With MACE-MPA-0 (machine-learned potential), we obtain for In2GaN3 in P3m1 a cell volume (12 atoms) of 176.1 Å³ and a volume per atom of 14.67 Å³.
With r2SCAN+rVV10, we obtain for Zn3Li2NaP3 in Imm2 a cell volume of 295.4 Å³ and a number of atoms in the cell of 18.
Calculations on HfTlCsBr6 in P-31c with r2SCAN+rVV10 yield a cell volume of 724.5 Å³ and a number of atoms in the cell of 18.
Calculations on TaSbO5 in I4mm with LDA+U yield a cell volume of 256.5 Å³, a number of formula units Z of 2 and a volume per atom of 18.32 Å³.
With mBEEF, we obtain for AlAuS2 in I-42d a cell volume of 330.3 Å³ and a number of formula units Z of 4.
Calculations on In2NiSb3 in P6_3/mmc with r2SCAN+rVV10 yield a cell volume (12 atoms) of 296.2 Å³.
Calculations on C16H21ClNRu in P-1 with r2SCAN+rVV10 yield a cell volume (Z = 2) of 720.0 Å³.
With rigid-ion Morse (force field), we obtain for SnGe2SiO8 in Pmmm a cell volume of 117.2 Å³, a number of formula units Z of 1 and a volume per atom of 9.768 Å³.
With MACE-MPA-0 (machine-learned potential), we obtain for SnGe2SeTe2 in Cm a cell volume (12 atoms) of 337.4 Å³.
Calculations on Zr3SSe5 in Cm with GFN1-xTB (tight binding) (remark: doubtful: it relaxed to a cell whose proportions differ from the given one's by over 8%) yield a cell volume (18 atoms) of 431.7 Å³.
Calculations on chalcopyrite copper aluminum selenide in I-42d with AM05 yield a cell volume (16 atoms) of 347.4 Å³.
Calculations on KNaHCl in I-4m2 with MACE-MPA-0 (machine-learned potential) yield a cell volume (16 atoms) of 384.4 Å³ and a volume per atom of 24.03 Å³.
Calculations on BaPd2Bi2 in P4/mmm with DFT-r2SCAN yield a cell volume (Z = 1) of 139.0 Å³.
Calculations on Ti9Hg3CN2 in P-3m1 with MACE-MPA-0 (machine-learned potential) yield a cell volume (15 atoms) of 218.7 Å³.
Calculations on Sn6Ga6CrTm4 in Im-3m with DFT-PBE yield a cell volume of 740.5 Å³ and a number of atoms in the cell of 34.
With DFT-PBEsol, we obtain for AgZn2BaGe in I4mm a cell volume (Z = 2) of 215.0 Å³.